We ran rVV10 on WVTe₄ (Amm2, orthorhombic) and found that its volume of the unit cell is 320.0 Å³ and its number of atoms in the cell is 12. When Co₃InN (Pm3̄m, cubic) is calculated with rMS-RPBEl (remark: doubtful), the volume of the unit cell (Z = 1) is 56.16 Å³. When PdZn (P2₁3, cubic) is calculated with GGA-PBEsol, the volume of the unit cell is 112.9 Å³ and the number of formula units Z is 4. When LiTlO (Pnma, orthorhombic) is calculated with r²SCAN, the volume of the unit cell is 201.6 Å³, the number of formula units Z is 4 and the volume per atom is 16.80 Å³. We ran GGA-PBEsol on L12 AgAu₃ and found that its volume of the unit cell is 67.38 Å³ and its number of formula units Z is 1. When PtNiPb2O6 (R3) is calculated with PET-OMat-S (machine-learned potential), the volume of the unit cell (hexagonal axes, 30 atoms) is 390.2 Å³. We ran PET-OMat-S (machine-learned potential) on Hf₂ZrAl₆ (P6/mmm, hexagonal) and found that its volume of the unit cell is 160.4 Å³, its number of atoms in the cell is 9 and its volume per atom is 17.82 Å³. We ran LDA on pyrite-type lead dioxide and found that its volume of the unit cell (Z = 4) is 146.1 Å³ and its volume per atom is 12.17 Å³. We ran r²SCAN on Gd₂LuSi₂H₄ (Cmmm, orthorhombic) and found that its volume of the unit cell is 251.1 Å³ and its number of formula units Z is 2. We ran SCAN on Nd4SnBiON (Pmn21) and found that its volume of the unit cell is 440.6 Å³ and its number of atoms in the cell is 16. We ran r²SCAN on B2 TiPt (Pm-3m) and found that its volume of the unit cell (2 atoms) is 31.60 Å³. When In₄As₂PSb (I4̄, tetragonal) is calculated with r²SCAN+D4, the volume of the unit cell is 464.4 Å³, the number of formula units Z is 2 and the volume per atom is 29.02 Å³.